Simulation summary

r2SCAN + SOC gives Na4USe5 [I4/m] a valence spin splitting of 0.00 meV, a valence spin splitting coefficient α of 0.00 eV Å, a conduction spin splitting of 0.00 meV and a conduction spin splitting coefficient α of 0.00 eV Å.

r2SCAN + SOC gives RbC2N7O6 [P-1] a valence spin splitting of 0.00 meV, a valence spin splitting coefficient α of 0.00 eV Å, a conduction spin splitting of 0.00 meV and a conduction spin splitting coefficient α of 0.00 eV Å.